With HSE06 with spin–orbit coupling, we obtain for Hg2ZnS3 in Cmc21 an undoped thermopower S at 900 K with relaxation time inversely proportional to the DOS of -686 μV/K.
With r2SCAN with HSE06 band edges, we obtain for a P_As center in MgSiAsP in Cc, no. 9 (Δμ at the growth limit of lowest defect ΔHf) a formation energy (charge 0, Fermi level at VBM) of 0.02 eV.
With r2SCAN+rVV10, we obtain for the (111) surface of Ba2Cu2HfSe5 in C2/m (remark: perhaps lowered by a distortion) a specific surface energy of 0.58 J/m^2.
With r2SCAN+U shifted to the HSE06 gap, we obtain for Tl3MoF6 in R-3m, no. 166 a refractive index n (λ → ∞) of 1.95, an ion-clamped dielectric constant of 3.78, an index of refraction at 589 nm of 2.03, a Δn (long-wavelength limit) of 0.004, a birefringence value (Δn) at λ = 589 nm of 0.009 and a direct-transition absorption onset at α = 1 × 10⁴ cm⁻¹ of 2.84 eV.
With r2SCAN+rVV10 shifted to the HSE06 gap, we obtain for C17H16O4S2 in C2/c, no. 15 a refractive index n (λ → ∞) of 1.85, an ion-clamped dielectric constant of 3.41, an index of refraction at 589 nm of 1.92, a Δn (long-wavelength limit) of 0.413, a birefringence value (Δn) at λ = 589 nm of 0.508 and an Abbe number of 14.
With r2SCAN, we obtain for TmPS in Pnma, no. 62 (remark: may be too low, without LO-TO splitting) a maximum phonon wavenumber of 418 cm-1.
With r2SCAN with spin–orbit coupling, we obtain for Cu2In2Te3S in C2, no. 5 (remark: The undoped crystal's own electrons and holes change the coefficient by 10 μV/K or more up to 10¹⁸ per cm³ at 600 K and up to 10¹⁹ at 900 K, and the second set's often at heavier doping and lower temperature too. Those values, of which some even have their sign reversed, hang on the gap, and on giving electrons and holes the same relaxation time. r2SCAN usually makes a gap too narrow. HSE06 gives these bands a gap of 0.85 eV) a Seebeck coefficient S of the undoped material at 300 K along the principal axis of lowest conductivity of -450 μV/K, a Seebeck coefficient S of the undoped material at 600 K along the principal axis of lowest conductivity of -212 μV/K and a Seebeck coefficient S of the undoped material at 900 K along the principal axis of lowest conductivity of -137 μV/K.
With r2SCAN, we obtain for K2CeSi6O15 in C2/c an electron occupation of the 3p subshell per silicon atom of 0.9, a centroid of the occupied Si 3p PDOS (E_VBM = 0) of -4.28 eV, an electron occupation of the 2p subshell per oxygen atom of 5.1 and a centroid of the occupied O 2p PDOS (E_VBM = 0) of -2.30 eV.
Calculations on NpCu4Al8 in I4/mmm with PBEsol yield a calculated energy gap of 0.00 eV.
Calculations on Mo3Os on top of beryllium telluride (001) with r2SCAN with HSE06 band edges (remark: this method failed its lab check) yield a ΦBn of 2.39 eV and a ΦBp of 0.02 eV.
With r2SCAN+rVV10, we obtain for Ge3Si6C5 in R3m, no. 160 (under 2 GPa pressure) a calculated energy gap of 0.00 eV.
With r2SCAN, we obtain for TiPt in P2_1/m, no. 11 a magnetic moment of 0.00 μB/atom.
With r2SCAN+U, we obtain for BaVAs2O8 in P21/c (at 300 K) a median mean free path of heat-carrying phonons of 8.7 nm, a median vg of heat-carrying phonons of 1.9 km/s and a κ-weighted median phonon relaxation time of 5.2 ps.
Calculations on MgZn4Te5 in P3m1 (at 300 K) with r2SCAN+rVV10 yield a lattice contribution to the thermal conductivity parallel to a of 12 W m⁻¹ K⁻¹, a b-axis lattice thermal conductivity of 12 W m⁻¹ K⁻¹ and a lattice thermal conductivity along the c axis of 7.6 W m⁻¹ K⁻¹.
Calculations on a (11-20) film of KPtF6 (about 7 Å thick) with TASK yield a vacuum work function of 8.75 eV.
With r2SCAN, we obtain for LaCuSn in P63/mmc an imaginary dielectric function ε2 (interband only) at 3 eV of 12 and an imaginary dielectric function ε2 (interband only) at 5 eV of 11.